Computed values

formula & symmetry & system & method & remark & result \\
\hline
V$_5$Cr$_6$Al & Immm & - & r²SCAN & - & aluminum electric field gradient (V$_{zz}$) -0.12 ×10²¹ V/m²; EFG asymmetry parameter η at the Al site 1; absolute value of the nuclear quadrupole coupling constant of aluminum 0.421 MHz; maximum aluminum nuclear quadrupole resonance (NQR) frequency 0.112 MHz \\
HfTaNb & P3m1 & - & GGA-PBEsol & - & bulk modulus 159 GPa \\
Na2AgTl3S6 & C2/m & +2.25% biaxial strain in the (001) plane & PET-MAD-S 1.6 (machine-learned potential) & - & mean atomic volume 22.2 A^3/atom \\
FrVMo2O8 & P-3m1 & - & r2SCAN+U & - & mean atomic volume 19.6 A^3/atom \\
Sc$_4$AsPSe$_2$ & P2/m & - & r²SCAN & metallic, and in good metals electrons carry most of the heat & ratio of bulk modulus to shear modulus 1.48; longitudinal sound velocity 6.13 km/s; shear wave velocity 3.65 km/s; average sound velocity 4.04 km/s; Debye temperature T$_D$ 443 K; minimum phonon thermal conductivity 1.0 W/m·K \\
EuTc(PO$_4$)$_2$ & C2/m & - & r²SCAN & - & plasma frequency 0.56 eV; rms band velocity at the Fermi level 0.74 ×10⁵ m/s; figure of merit ρ$_{0λ}$ 134 ×10⁻¹⁶ Ω m²; smallest intraband plasma frequency 0.10 eV; highest plasma frequency ω$_p$ in any direction 0.80 eV; product of resistivity and electron mean free path along the most favourable axis 58.5 ×10⁻¹⁶ Ω m² \\
CsAmSe$_2$ & R$\bar{3}$m & - & r2SCAN+rVV10 & - & colour parameter L* 53; CIELAB a* -5; CIELAB chroma C* 10 \\
MnCr$_2$Se$_4$ & P$\bar{1}$ & (001) plane strained biaxially by -1% & LDA & - & magnetic moment 0.00 μ_B/atom \\